Calculated properties

1. inverse Heusler GaNiFe$_{2}$: DFT (r2SCAN) mass per unit volume 8.52 g/cm³, decomposition energy (negative if stable) 26 meV atom⁻¹, energy of cohesion 4.39 eV per atom, D(E$_{F}$) 0.41 per eV per atom
2. CrScF$_{5}$ [#15]: r2SCAN+U+rVV10 mass per unit volume 3.23 g/cm³, decomposition energy (negative if stable) 34 meV atom⁻¹
3. GaNaF$_{4}$ [#5]: DFT (r2SCAN) mass per unit volume 3.17 g/cm³, energy of cohesion 4.19 eV per atom
4. FeRh$_{2}$O$_{5}$H [#44]: r2SCAN+rVV10 mass per unit volume 6.33 g/cm³, decomposition energy (negative if stable) 59 meV atom⁻¹, energy of cohesion 4.84 eV per atom
5. Rh$_{3}$Co$_{7}$Fe$_{8}$ [#127]: DFT (r2SCAN) mass per unit volume 8.96 g/cm³, decomposition energy (negative if stable) 15 meV atom⁻¹, energy of cohesion 5.00 eV per atom, D(E$_{F}$) 0.52 per eV per atom
6. natisite-type TiLi$_{2}$SiO$_{5}$: r2SCAN+D4 mass per unit volume 3.13 g/cm³, decomposition energy (negative if stable) -15 meV atom⁻¹
7. La$_{3}$SiBi$_{2}$ [#63]: DFT (r2SCAN) mass per unit volume 7.05 g/cm³, decomposition energy (negative if stable) 104 meV atom⁻¹, energy of cohesion 4.54 eV per atom, D(E$_{F}$) 0.40 per eV per atom
8. La$_{2}$CI$_{2}$ [#166]: r2SCAN+D4 mass per unit volume 5.65 g/cm³, decomposition energy (negative if stable) 167 meV atom⁻¹
9. C$_{6}$N$_{2}$S$_{2}$Cl$_{8}$ [#2]: r2SCAN+D4 mass per unit volume 1.96 g/cm³
10. SnMgF$_{6}$ [#225]: DFT (PBEsol) mass per unit volume 3.45 g/cm³
11. CaO$_{4}$ [#86]: DFT (r2SCAN) mass per unit volume 2.55 g/cm³, energy of cohesion 3.85 eV per atom
12. KBO$_{2}$ [#167]: r2SCAN+rVV10 mass per unit volume 2.47 g/cm³, decomposition energy (negative if stable) -44 meV atom⁻¹, energy of cohesion 5.73 eV per atom; vs lab value: density = 2.3 g/cm³ (298 K)
13. rock salt NaCl [#225]: r2SCAN+rVV10 mass per unit volume 2.25 g/cm³, decomposition energy (negative if stable) -508 meV atom⁻¹, energy of cohesion 3.37 eV per atom; vs lab value: density = 2.17 g/cm³ (halite, 298 K), cohesive energy = 153 kcal/mol
14. TiSi3Ru4 [Im-3m]: DFT (PBEsol) mass per unit volume 8.819 g/cm³, mean NN distance 2.541 Å, lattice constant a 5.867 Å, mean interatomic distance between titanium and its 8 nearest neighbouring atoms 2.541 Å, mean interatomic distance between silicon and its 8 nearest neighbouring atoms 2.541 Å
15. InO(OH) [Pmn21]: DFT (r2SCAN) mass per unit volume 6.13 g/cm³; vs lab value: density = 6.25 g/cm³ (X-ray density)
16. CaHg2Al2 [I4/mmm], no spin: DFT (r2SCAN) mass per unit volume 7.45 g/cm³, energy of cohesion 2.36 eV per atom, D(E$_{F}$) 0.34 per eV per atom
17. Ta$_{3}$YO$_{9}$ [#11]: DFT (r2SCAN) mass per unit volume 8.00 g/cm³, decomposition energy (negative if stable) 1 meV atom⁻¹, energy of cohesion 7.40 eV per atom
18. HfPbCsF$_{7}$ [#15]: DFT (PBE) mass per unit volume 6.07 g/cm³, decomposition energy (negative if stable) 6 meV atom⁻¹, energy of cohesion 5.02 eV per atom
19. CdCl2·2H2O [C2/m]: r2SCAN+D4 mass per unit volume 2.94 g/cm³, decomposition energy (negative if stable) 6 meV atom⁻¹
20. BaMgSn [P4/nmm]: DFT (r2SCAN) mass per unit volume 4.67 g/cm³, energy of cohesion 3.03 eV per atom, D(E$_{F}$) 0.09 per eV per atom
21. Cu7Sn [Fm-3m]: DFT (r2SCAN) mass per unit volume 9.16 g/cm³, decomposition energy (negative if stable) 59 meV atom⁻¹, energy of cohesion 3.76 eV per atom, D(E$_{F}$) 0.24 per eV per atom
22. TaCu$_{2}$LiO$_{4}$ [#15]: DFT (PBEsol) mass per unit volume 6.81 g/cm³
23. Ag$_{2}$RbAs [#129]: DFT (r2SCAN) mass per unit volume 5.34 g/cm³, energy of cohesion 2.65 eV per atom
24. YPaPt2 [Amm2]: DFT (r2SCAN) mass per unit volume 13.36 g/cm³, decomposition energy (negative if stable) -30 meV atom⁻¹, energy of cohesion 6.67 eV per atom, D(E$_{F}$) 0.72 per eV per atom
25. Au$_{2}$Na [#227]: DFT (r2SCAN) mass per unit volume 11.46 g/cm³, decomposition energy (negative if stable) -60 meV atom⁻¹, energy of cohesion 3.03 eV per atom, D(E$_{F}$) 0.25 per eV per atom
26. LiAu2I3 [C2/m]: r2SCAN+rVV10 mass per unit volume 6.61 g/cm³, energy of cohesion 2.71 eV per atom
27. Bi$_{2}$AgRbSe$_{4}$ [#166]: r2SCAN+rVV10 mass per unit volume 6.90 g/cm³, decomposition energy (negative if stable) 9 meV atom⁻¹, energy of cohesion 3.11 eV per atom
28. Mo$_{3}$AlO$_{6}$ [#148]: r2SCAN+U mass per unit volume 6.18 g/cm³, decomposition energy (negative if stable) 29 meV atom⁻¹
29. ThGd$_{2}$O$_{2}$S$_{3}$ [#107]: DFT (r2SCAN) mass per unit volume 6.95 g/cm³, decomposition energy (negative if stable) 13 meV atom⁻¹, energy of cohesion 6.62 eV per atom
30. Sc$_{2}$RbCl$_{6}$ [#227], non-spin-polarized: DFT (r2SCAN) mass per unit volume 2.28 g/cm³, energy of cohesion 4.09 eV per atom, D(E$_{F}$) 1.51 per eV per atom
31. CoCaN [#131]: DFT (r2SCAN) mass per unit volume 4.20 g/cm³, decomposition energy (negative if stable) -21 meV atom⁻¹, energy of cohesion 4.58 eV per atom
32. Ca2VO4Cl [Pbcm]: DFT (r2SCAN) mass per unit volume 3.09 g/cm³, decomposition energy (negative if stable) -15 meV atom⁻¹, energy of cohesion 5.77 eV per atom; vs lab value: density = 3.06 g/cm³ (spodiosite type, orthorhombic, directly measured density)